Calculated properties

## rhombohedral Cr3N2 (space group R-3c), (10-10) surface, Cr3N2-terminated, with Cr3N2 beneath
r2SCAN results
surface energy: 1.94 J/m²

## TiTaMo (space group C2/m)
r2SCAN results
width of hyperbolic range: 0.00 eV
mean interband ε2 from 800 to 2500 nm: 58

## triclinic MgFe4O5 (space group P-1)
r2SCAN+U results
largest atomic moment: 3.39 μB
magnetisation: 0.00 T
lead of parallel spins over the best other order: -40 meV per magnetic atom

## rhombohedral Zr2ZnGa3 (space group R-3m)
r2SCAN results
mean interband ε2 from 800 to 2500 nm: 31

## monoclinic KCu2H3P2O8F2 (space group C2/m)
r2SCAN results
elastic constant (C11): 127 GPa
elastic constant (C12): 35.2 GPa
elastic constant (C13): 28.7 GPa
elastic constant (C22): 77.6 GPa
elastic constant (C23): 29.3 GPa
elastic constant (C33): 59.9 GPa

## tarapacaite (dipotassium chromate)
r2SCAN + SOC results
r2SCAN gap with the coupling: 3.34 eV

## defect chalcopyrite zinc aluminum selenide, Ni-on-Zn substitution (Ni(Zn))
HSE06 results
transition level above valence band (0/-1): 2.07 eV
transition level below conduction band (0/-1): 1.22 eV

## tetragonal PtCrSbO6 (space group P4_2nm)
r2SCAN+U results
vibrational free energy (50 K): 78 meV/atom
vibrational free energy (100 K): 77 meV/atom
vibrational free energy (200 K): 71 meV/atom
vibrational free energy (298 K): 58 meV/atom
vibrational free energy (600 K): -16 meV/atom
vibrational free energy (1000 K): -167 meV/atom

## monoclinic AuRhSe4 (space group P2/m)
r2SCAN results
theoretical band gap: 0.00 eV

## triclinic AuCu4Ni2 (space group P-1)
r2SCAN results
theoretical band gap: 0.00 eV

## SrFe2O6 (space group P63/mcm)
N12 results
remark: not the ground state
volume: 12.2 Å³ per atom

## tetragonal La5Zn4In (space group P4/mmm)
r2SCAN results
shear modulus: 24.4 GPa
Young's modulus: 62.9 GPa
Poisson ratio: 0.29
density: 6.51 g/cm³
hydrostatic bulk modulus: 49.2 GPa
universal anisotropy index: 1.1